Computed values

| Formula | Symmetry | System | Functional | Remark | Result |
|---|---|---|---|---|---|
| wurtzite AlN | P6_3mc, No. 186 | Co dopant on an Al site | r2SCAN with HSE06 band edges | - | (-/2-) defect level above the top of the valence band 5.40 eV; (-/2-) defect level below the bottom of the conduction band 0.20 eV |
| K2MgH4 | I4/mmm, No. 139 | Mn dopant on a Mg site | DD-RSH-CAM | - | (3+/0) defect level above the top of the valence band 1.06 eV; (3+/0) defect level below the bottom of the conduction band 5.05 eV |
| CdSnF6 | R-3, No. 148 | O dopant on a F site | r2SCAN with HSE06 band edges | - | (+/0) defect level above the top of the valence band 1.74 eV; (+/0) defect level below the bottom of the conduction band 4.51 eV; (0/-) defect level above the top of the valence band 4.04 eV; (0/-) defect level below the bottom of the conduction band 2.22 eV |
| BaAuSF | Cmme, No. 67 | H interstitial | hybrid DFT (HSE06) | further charges may be stable | (+/-) defect level above the top of the valence band 1.35 eV; (+/-) defect level below the bottom of the conduction band 1.00 eV |
| CsTbZnSe3 | Cmcm, No. 63 | Se vacancy, at (0, 0.38, 0.56), Wyckoff 8f | r2SCAN+rVV10 with HSE06 band edges | further charges may be stable; 4f levels left out | (2+/+) defect level above the top of the valence band 1.13 eV; (2+/+) defect level below the bottom of the conduction band 1.86 eV; (+/0) defect level above the top of the valence band 1.23 eV; (+/0) defect level below the bottom of the conduction band 1.76 eV |
| tellurantimony (Sb2Te3) | - | Ta interstitial | r2SCAN+rVV10 with HSE06 band edges | - | (3+/2+) defect level above the top of the valence band 0.08 eV; (3+/2+) defect level below the bottom of the conduction band 0.35 eV |
| NiAs-type BaO | P6_3/mmc, No. 194 | C dopant on an O site | DD-RSH-CAM | - | (-/2-) defect level above the top of the valence band 4.43 eV; (-/2-) defect level below the bottom of the conduction band 0.51 eV |
| rhombohedral BiAlO3 | R3c | Si on Al's site | hybrid DFT (HSE06) | - | (+/0) defect level above the top of the valence band 4.14 eV; (+/0) defect level below the bottom of the conduction band 0.00 eV |
| Y3Au3Sb4 | I-43d, No. 220 | Zr dopant on an Y site | r2SCAN with HSE06 band edges | further charges may be stable | (+/0) defect level above the top of the valence band 0.96 eV; (+/0) defect level below the bottom of the conduction band 0.01 eV |
| amorphous InGaZnO4 | - | Ni on Ga's site, mean over sites | DFT (r2SCAN) | the same calculation in HSE06 failed its lab check; a learned potential made the glass | (+/0) defect level above the top of the valence band 0.04 eV; (0/-) defect level above the top of the valence band 1.22 eV |
| KNdS2 | R-3m, No. 166 | K-on-Nd antisite | DD-RSH-CAM | 4f levels left out | (0/2-) defect level above the top of the valence band 1.15 eV; (0/2-) defect level below the bottom of the conduction band 2.71 eV |
| Sr6YAl(BO3)6 | R-3, No. 148 | Be dopant on a B site | r2SCAN with HSE06 band edges | - | (+/0) defect level above the top of the valence band 1.11 eV; (+/0) defect level below the bottom of the conduction band 5.71 eV; (0/-) defect level above the top of the valence band 1.40 eV; (0/-) defect level below the bottom of the conduction band 5.43 eV |